DFT results

At the r2SCAN level, MnFe2Co3Sn6 (P2/m) shows a Mn 3d PDOS per atom integrated over occupied states of 5.8, an occupied Mn 3d band centre relative to E<sub>F</sub> of -2.68 eV, a Fe 3d PDOS per atom integrated over occupied states of 6.8, an occupied Fe 3d band centre relative to E<sub>F</sub> of -2.91 eV, a Co 3d PDOS per atom integrated over occupied states of 7.9 and an occupied Co 3d band centre relative to E<sub>F</sub> of -2.25 eV. At the HSE06 with spin–orbit coupling level, InAs/InP, coherently strained to (001)-oriented GaAs<sub>0.3125</sub>Sb<sub>0.6875</sub> shows a conduction band lineup (InP measured from InAs) of 0.480 eV, a valence band lineup (InAs measured from InP) of 0.441 eV, a calculated energy gap of InAs of 0.317 eV and a calculated energy gap of InP of 1.238 eV. Measurements on the interface of InP with InAs find a conduction band offset of 0.5 eV (InP's edge is the higher). According to r2SCAN+rVV10 with HSE06 band edges, a film of monoclinic Y<sub>2</sub>MoO<sub>6</sub>(100) on hexagonal GaN(11-20) has a valence band lineup (Y<sub>2</sub>MoO<sub>6</sub> measured from GaN) of -0.85 eV and a conduction band lineup (Y<sub>2</sub>MoO<sub>6</sub> measured from GaN) of -0.72 eV. At the r2SCAN shifted to the HSE06 gap level, trigonal LaCu(SO<sub>4</sub>)<sub>2</sub> (P-3m1) shows a static index of refraction (electronic only) of 1.67, an ε<sub>inf</sub> of 2.80, a refractive index at 589 nm of 1.69, a long-wavelength birefringence of 0.031, a birefringence value (Δn) at λ = 589 nm of 0.036 and a ν<sub>d</sub> of 51. At the LDA level, TiRuPtAl (I-4m2) shows a DOS within ~0.4 eV of E<sub>F</sub> of 0.366 states/eV per atom. According to HSE06, cubic Zn<sub>6</sub>NAsBi<sub>2</sub> (Fm-3m) has a calculated energy gap of 0.0 eV. At the r2SCAN level, tetragonal SrIr<sub>2</sub>Ge<sub>2</sub> (I4/mmm) shows a ρ × λ (worst axis) of 27.4 ×10⁻¹⁶ Ω m². According to r2SCAN, Mn2CoGa (Imm2) (at 600 K) has a phonon frequency at which cumulative κ<sub>lat</sub> reaches 50% of the total of 115 1/cm and a phonon frequency at which cumulative κ<sub>lat</sub> reaches 90% of the total of 204 1/cm. At the r2SCAN level, tetragonal CoNiCu (P4/nmm) shows a mean Bader basin volume V<sub>Bader</sub> of Co of 10.6 Å3, a mean Bader basin volume V<sub>Bader</sub> of Ni of 11.0 Å3 and a mean Bader basin volume V<sub>Bader</sub> of Cu of 11.1 Å3. According to OFR2, cubic CeRh<sub>3</sub> (Pm-3m) has a lattice parameter a of 4.010 Å. In experiments on it, a = 4.023 Å (Cu3Au type). At the r2SCAN level, tetragonal La<sub>2</sub>PdAu<sub>3</sub>Al<sub>4</sub> (P-4m2) shows a spectral position of the reflectivity minimum of 560 nm and a reflectivity at the dip wavelength of 49 %. According to r2SCAN+rVV10, triclinic C<sub>16</sub>H<sub>14</sub>IN<sub>3</sub>O<sub>2</sub> (P1) has an elastic stiffness C44 of 5.9 GPa, an elastic stiffness C55 of 3.8 GPa, an elastic stiffness C66 of 4.9 GPa, an elastic stiffness C14 of -1.1 GPa, an elastic stiffness C15 of -0.3 GPa and an elastic stiffness C16 of -0.1 GPa. According to r2SCAN+rVV10, Ba3SrCa2S6 (C2/m) has a ΔH<sub>f</sub> of -2.4 eV per atom. According to r2SCAN, tetragonal CrIr<sub>8</sub> (I4/mmm) has a V<sub>zz</sub> at the Cr nucleus of -0.04 ×10²¹ V/m², a chromium electric field gradient (EFG) asymmetry parameter of 0.00 and a highest nuclear quadrupole resonance frequency of chromium of 0.081 MHz. According to r2SCAN+rVV10 shifted to the HSE06 gap, trigonal HoYGeI<sub>2</sub> (P3m1) (remark: 4f levels left out) has a calculated onset–gap separation (E<sub>onset</sub> − E<sub>gap</sub>) of 0.47 eV, a threshold energy for direct absorption of 10 per micrometer of 1.02 eV, an absorption coefficient at 589 nm from direct transitions of 31 per μm and an ideal solar conversion efficiency of a 0.5 micron thick PV cell without phonon-assisted absorption of 10.4 %. According to strained cells' stresses (r2SCAN+rVV10), rhombohedral Bi<sub>2</sub>SeS<sub>2</sub> (R-3m) (temperature: 900, carriers: holes, doping: 19) has a P-wave modulus (AMSET input) of 62 GPa.